Simulation summary

Nb3S5 (niobium sulfide) (P1, No. 1), conduction electrons / r²SCAN with spin–orbit coupling (remark: The undoped crystal's own electrons and holes change the coefficient by 10 μV/K or more up to 10²⁰ per cm³ at 300 K, up to 10²¹ at 600 K and up to 10²¹ at 900 K, and the second set's often at heavier doping and lower temperature too. Those values, of which some even have their sign reversed, hang on the overlap, and on giving electrons and holes the same relaxation time. r2SCAN can close a real gap. HSE06 gives these bands no gap) / maximum PF/τ at room temperature 6.2 ×10¹⁰ W/(m K² s) / maximum PF/τ at 600 K 5.8 ×10¹⁰ W/(m K² s) / maximum PF/τ at 900 K 1.8 ×10¹⁰ W/(m K² s)
HgGa2I2 (mercury gallium iodide) (R-3m, No. 166) / r²SCAN+rVV10 / mean atoms-in-molecules (AIM) charge on Hg -0.17 e / mean atoms-in-molecules (AIM) charge on Ga 0.53 e / mean atoms-in-molecules (AIM) charge on I -0.44 e
Tl2GeF6 (R-3m, No. 166) / DFT-r2SCAN / computed VBM–CBM gap 5.4 eV
C18H12Br2N2Pd (P-1, No. 2) / r²SCAN+rVV10 / energy offset between the first and second valence bands 0.00 eV
AgAlSiSe4 (I-4, No. 82) / PET-OMAD-S (machine-learned potential) / modulus of rigidity (Hill average) 20.12 GPa / aggregate Young's modulus Y (VRH) 51.04 GPa / elastic modulus C11 52.20 GPa / elastic modulus C12 23.40 GPa / elastic modulus C13 30.92 GPa / elastic modulus C33 58.12 GPa
Ca2Ru3RhSi4 (calcium ruthenium rhodium silicide) (P-4m2, No. 115) / DFT-r2SCAN / Ca-site Vzz -3.24 ×10²¹ V/m² / η of the EFG at Ca 0.07 / magnitude of the Ca quadrupole coupling constant 3.19 MHz / highest NQR transition frequency for Ca 0.684 MHz / Rh-site Vzz 5.31 ×10²¹ V/m² / η of the EFG at Rh 0.00
wolframite-type ScNbO4 (P2/c, No. 13), interstitial hydrogen / DFT-HSE06 (remark: further charges may be stable) / luminescence band width at room temperature for capture of a hole by the defect with charge 0 0.72 eV
Mg4ZnO5 (magnesium zinc oxide) (C2/m, No. 12) / DFT-r2SCAN / aa component of the lattice thermal conductivity tensor at room temperature (BTE with r2SCAN force constants) 15.70 W/mK / r2SCAN lattice thermal conductivity κL in the b direction at room temperature from the phonon Boltzmann equation 21.11 W/mK / lattice thermal conductivity along the c axis at room temperature (BTE, r2SCAN) 13.97 W/mK / thermal-conductivity-weighted median phonon mean free path at room temperature from r2SCAN BTE calculations 53.5 nm / average lattice thermal conductivity κL at room temperature without isotope scattering (Boltzmann transport equation, r2SCAN) 16.85 W/mK / r2SCAN BTE 4ph share of heat-carrying phonon scattering at room temperature 8.0 %
CaGeBr (R-3m, No. 166) / r²SCAN+rVV10 / mean atomic volume 27 Å3/atom
Cd3HgSe4 (cadmium mercury selenide) (R3m, No. 160) / PET-MAD-S 1.6 (machine-learned potential) / isotropic average of the lattice thermal conductivity tensor at room temperature 1.181 W/mK / in-plane (⊥ c) lattice thermal conductivity at room temperature 1.412 W/mK / lattice thermal conductivity parallel to c (300 K) 0.719 W/mK / direction-averaged lattice contribution to the thermal conductivity at room temperature with every element isotopically pure 1.191 W/mK
Ba-Sr-Sn compound BaSrSn (Pnma, No. 62), at T = 300 K / DFT-r2SCAN / κL 1.0 W/mK / monoisotopic lattice thermal conductivity 1.1 W/mK / lattice thermal conductivity at a crystallite size of 100 nm 0.83 W/mK / lattice thermal diffusivity (D_lat) 1.1 mm²/s / constant-volume heat capacity 0.98 MJ/(m³ K) / heat-capacity-weighted phonon–phonon linewidth in per cent of frequency 1.8
Ti2GaC (R-3m) / DFT-r2SCAN / n(C 2p) per atom summed over filled states 3.4 / C 2p-band center vs. EF (occupied states) -3.56 eV
Na2Au2Zn (Immm) / DFT-r2SCAN / worst-axis resistivity scaling figure of merit ρ0 × λ 22.7 ×10⁻¹⁶ Ω m²
Ge3SiO8 (R-3, No. 148) / DFT-r2SCAN / mean atomic volume 8 Å3/atom
Cd3HgS4 (cadmium mercury sulfide) (P-43m, No. 215) / DFT-HSE06 (remark: doubtful: it includes the strain energy of another functional's geometry) / mixing energy relative to CdS and HgS in the F-43m structure 0.435 meV per atom
Ce-Cu-Al compound CeCu2Al5 (Immm, No. 71) / DFT-r2SCAN / ħω_p 3.75 eV / root-mean-square Fermi velocity 5.29 ×10⁵ m/s / ρλ 20.6 ×10⁻¹⁶ Ω m² / plasma frequency along the direction where it is lowest 3.36 eV / largest principal value of ωp 4.14 eV / product of bulk resistivity and mean free path (ρ0λ) along the optimal axis 17.6 ×10⁻¹⁶ Ω m²
Y5Si2Sb (I4/mcm, No. 140) / DFT-r2SCAN / mean atomic volume 26 Å3/atom
Ag5AuF8 (silver gold fluoride) (I-4, No. 82) / DFT-r2SCAN / magnetic moment per atom 0.0 μB/atom
Nb-Ir-Ga compound Nb4Ir5Ga (Pmmm, No. 47) / DFT-r2SCAN / n(Ga 4p) per atom summed over filled states 2.3 / Ga 4p-band center vs. EF (occupied states) -4.47 eV
HfZrO4 (hafnium zirconium oxide) (Pc, No. 7), strontium dopant on a hafnium site adjacent to a silicon dopant on a hafnium site, ordered alloy phase / DFT-r2SCAN / metastable E(-/2-) - E_VBM 0.68 eV
Mg3MnN4 (magnesium manganese nitride) (Pmn21, No. 31) / DFT-r2SCAN / computed E_CBM − E_VBM in the gapped spin channel 2.18 eV
Sc3BO6 (Cmc21) / Boltzmann equation in r²SCAN / Wigner coherence term as a fraction of the total lattice thermal conductivity at room temperature (r2SCAN, Boltzmann transport) 10.65 % / mean fractional phonon linewidth ⟨Γ/ω⟩ at room temperature from r²SCAN 1.7 % / direction-averaged lattice contribution to the thermal conductivity at room temperature from Boltzmann transport theory at the r2SCAN level 5.92 W/mK
In2Si2O7 (C2/m, No. 12), oxygen self-interstitial / r²SCAN with HSE06 band edges / E_ZPL (hole capture, initial charge -2) 2.59 eV / relaxation energy for hole capture in charge state -2 1.10 eV / luminescence peak if a centre of charge -2 captures a hole radiatively 1.49 eV
MgScS2 (magnesium scandium sulfide) (R-3m, No. 166) / DFT-r2SCAN / volume-specific absorption cross-section σ_abs/V of a small sphere in H₂O (400–700 nm) 7.3 μm²/μm³ / volume-specific absorption cross-section σ_abs/V of a small sphere in H₂O (700–1350 nm) 24 μm²/μm³
Sc-Fe-Al-Sn compound Sc3FeAl3Sn2 (P-62m, No. 189) / DFT-r2SCAN / Sc 3d partial density of states at the Fermi level per eV per Sc atom 0.19 / Fe 3d partial density of states at the Fermi level per eV per Fe atom 0.20 / Al 3p partial density of states at the Fermi level per eV per Al atom 0.024 / Sn 5s partial density of states at the Fermi level per eV per Sn atom 0.001 / Sn 5p partial density of states at the Fermi level per eV per Sn atom 0.029
YFeIrO6 (yttrium iron iridium oxide) (P-31c, No. 163) / r²SCAN+U / μ_Fe 3.99 μ_B / μ_Ir -1.00 μ_B / μ_O -0.13 μ_B
ZrMn6Ge6 (P6/mmm) / DFT-r2SCAN / worst-axis resistivity scaling figure of merit ρ0 × λ 65.2 ×10⁻¹⁶ Ω m²
HgTeSe2 (C2/m, No. 12) / phonons at Γ and the response to a field (r²SCAN+rVV10) / effective polar-optical-phonon (POP) energy 14 meV
zircon-type DyAsO4 / DFT-r2SCAN / mean atoms-in-molecules (AIM) charge on Dy 2.31 e / mean atoms-in-molecules (AIM) charge on As 2.85 e / mean atoms-in-molecules (AIM) charge on O -1.29 e
Hf3Mn2Si4 (hafnium manganese silicide) (C2/m, No. 12) / DFT-r2SCAN / C11 183 GPa / C12 118 GPa / C13 60.7 GPa / C22 219 GPa / C23 78.7 GPa / C33 292 GPa
HfZrS (hafnium zirconium sulfide) (P3m1, No. 156) / DFT-r2SCAN / imaginary part of the interband dielectric function at 3 eV 15 / imaginary part of the interband dielectric function at 5 eV 8.1
Sc-Ti compound ScTi3 (P63/mmc, No. 194) / DFT-r2SCAN / DOS at EF 0.86 per eV per atom